First-principles data

| Formula | Symmetry | Theory | Shear modulus G [GPa] | Elastic modulus [GPa] | Poisson's ratio ν | Density ρ [g/cm3] | Inverse volume compressibility [GPa] | Universal anisotropy |
|---|---|---|---|---|---|---|---|---|
| YPtCu4 | F-43m | r2SCAN | 49.6 | 134 | 0.35 | 10.4 | 144 | 0.01 |
| Hf₅Ge₄ | Pnma | r2SCAN | 80.0 | 201 | 0.26 | 11.7 | 137 | 0.18 |